Q: What does r2SCAN+rVV10 give for Ti3NbO8 [P2/m]?
A: The unit cell volume is 128.4 Å³, the number of formula units Z is 1 and the volume per atom is 10.70 Å³.

Task: estimate the r2SCAN meta-GGA result for KRh2Ge2 [I4/mmm].
Answer: unit cell volume 201.9 Å³, number of atoms in the cell 10 and volume per atom 20.19 Å³

Q: What does PET-OMAD-S+D3(BJ) (machine-learned potential) give for MgCd2Cl6 [P-31m]?
A: The unit cell volume is 202.8 Å³, the number of atoms in the cell is 9 and the volume per atom is 22.54 Å³.

Q: What does r2SCAN meta-GGA give for Ba2BC3N3 [P-1]?
A: The unit cell volume is 290.9 Å³, the number of formula units Z is 2 and the volume per atom is 16.16 Å³.